Computed values

| Formula | Symmetry | Theory | Result |
|---|---|---|---|
| C4H8CuN2O6 | P2_1/c, no. 14 | r2SCAN+U+rVV10 | maximum sphere-projected spin moment 0.73 μB; mean spin-splitting energy over the uppermost 1 eV of the occupied bands 0.014 eV; average spin splitting within 1 eV above the conduction band minimum 0.002 eV; altermagnetic stabilisation energy, min E_other − min E_AM 0.0 meV per magnetic atom |
| V2Pd3 | Cmcm | r2SCAN meta-GGA | maximum sphere-projected spin moment 1.58 μB; altermagnetic stabilisation energy, min E_other − min E_AM -67 meV per magnetic atom |
| Gd2Ni2Al | Immm, no. 71 | r2SCAN meta-GGA | maximum sphere-projected spin moment 7.14 μB |
| Co3Zn2Ga2 | R-3m, no. 166 | r2SCAN meta-GGA | maximum sphere-projected spin moment 1.08 μB |
| Li5MnO4 | P-1, no. 2 | r2SCAN+U | maximum sphere-projected spin moment 3.32 μB |
| RaZnCm2S5 | I4/mcm, no. 140 | r2SCAN meta-GGA | maximum sphere-projected spin moment 6.70 μB; mean spin-splitting energy over the uppermost 1 eV of the occupied bands 0.033 eV; average spin splitting within 1 eV above the conduction band minimum 0.020 eV; altermagnetic stabilisation energy, min E_other − min E_AM 0.0 meV per magnetic atom |
| ZrNbMn2 | I4/mmm, no. 139 | r2SCAN meta-GGA | maximum sphere-projected spin moment 3.56 μB |
| wilhelmkleinite (ZnFe2(AsO4)2(OH)2) | - | r2SCAN+U | maximum sphere-projected spin moment 3.96 μB; altermagnetic stabilisation energy, min E_other − min E_AM -10 meV per magnetic atom |
| FeRu6Al5 | Cmmm, no. 65 | r2SCAN meta-GGA | maximum sphere-projected spin moment 2.88 μB |
| CsRb2VCl6 | P2_1/m, no. 11 | r2SCAN+U+rVV10 | maximum sphere-projected spin moment 1.74 μB |
| CsZnCrCl6 | P312, no. 149 | r2SCAN+U+rVV10 | maximum sphere-projected spin moment 2.74 μB |
| Na2RuBr6 | P21/c | r2SCAN+rVV10 | maximum sphere-projected spin moment 1.38 μB; altermagnetic stabilisation energy, min E_other − min E_AM -2.0 meV per magnetic atom |
| AgFeP2O7 | P21/c | r2SCAN+U | maximum sphere-projected spin moment 4.04 μB; mean spin-splitting energy over the uppermost 1 eV of the occupied bands 0.006 eV; average spin splitting within 1 eV above the conduction band minimum 0.002 eV; altermagnetic stabilisation energy, min E_other − min E_AM 0.3 meV per magnetic atom |
| La12Mn5C15 | P-62m | r2SCAN meta-GGA | maximum sphere-projected spin moment 1.72 μB |
| Fe(SeO4)F | P-1 | r2SCAN+U | maximum sphere-projected spin moment 4.03 μB |
| FeNi2Ir3 | C2/m, no. 12 | r2SCAN meta-GGA | maximum sphere-projected spin moment 3.19 μB |
| spinel MgMn2O4 | I4_1/amd, no. 141 | r2SCAN+U | maximum sphere-projected spin moment 3.33 μB; mean spin-splitting energy over the uppermost 1 eV of the occupied bands 0.078 eV; average spin splitting within 1 eV above the conduction band minimum 0.008 eV |
| Co3OF5 | Pmn2_1, no. 31 | r2SCAN+U | maximum sphere-projected spin moment 2.82 μB; mean spin-splitting energy over the uppermost 1 eV of the occupied bands 0.029 eV; average spin splitting within 1 eV above the conduction band minimum 0.025 eV; altermagnetic stabilisation energy, min E_other − min E_AM 3.8 meV per magnetic atom |
| RaCuTe2O7 | Ama2, no. 40 | r2SCAN+U | maximum sphere-projected spin moment 0.71 μB; altermagnetic stabilisation energy, min E_other − min E_AM -12 meV per magnetic atom |
| KEuPSe4 | P2_1/m, no. 11 | r2SCAN+rVV10 | maximum sphere-projected spin moment 6.83 μB |
| MgFe4Sn6 | I-42m, no. 121 | r2SCAN meta-GGA | maximum sphere-projected spin moment 2.32 μB; altermagnetic stabilisation energy, min E_other − min E_AM -124 meV per magnetic atom |
| Ti2FeB2 | Cmmm, no. 65 | r2SCAN meta-GGA | maximum sphere-projected spin moment 1.46 μB |
| MoMnPt14 | P4/mmm, no. 123 | r2SCAN meta-GGA | maximum sphere-projected spin moment 4.08 μB |
| MgRhAsO6 | P-31c, no. 163 | r2SCAN meta-GGA | maximum sphere-projected spin moment 0.73 μB |
| HfTiCl6 | P-31c, no. 163 | r2SCAN+U+rVV10 | maximum sphere-projected spin moment 1.52 μB |
| CaBiPuO6 | P-31c, no. 163 | r2SCAN+U | maximum sphere-projected spin moment 1.28 μB |
| Gd8Sn3O8 | C2/m | r2SCAN meta-GGA | maximum sphere-projected spin moment 6.86 μB |
| KMnNpCl6 | P-31c, no. 163 | r2SCAN+U | maximum sphere-projected spin moment 4.51 μB |
| MgScVO4 | C2/m | r2SCAN+U | maximum sphere-projected spin moment 1.55 μB; altermagnetic stabilisation energy, min E_other − min E_AM -6.7 meV per magnetic atom |
| Li3Pb2NpSe6 | C2/m | r2SCAN+rVV10 | maximum sphere-projected spin moment 3.01 μB |
| Gd6MnSi2S14 | P3, no. 143 | r2SCAN meta-GGA | maximum sphere-projected spin moment 6.97 μB |